Calculated properties

DFT (LDA) run on Cu4Hg2SiGeS8 (space group Pm, #6) finished: mixing energy relative to Cu2HgSiS4 and Cu2HgGeS4 in the Pmn21 structure = 1.013 meV per atom